Calculated properties

formula; symmetry; functional; shortest distance between two atoms [Å]
BaSr₄Ca₈; C2/m, monoclinic; PBEsol; 3.908